Calculated properties

compound; symmetry; system; method; average nearest-neighbor outward relaxation at the defect site [angstrom]; displacement d_max of the most displaced host atom [angstrom]
Zn2Pd8As; Immm; neutral zinc vacancy defect, 33 atoms/cell; DFT-r2SCAN; -0.025; 0.140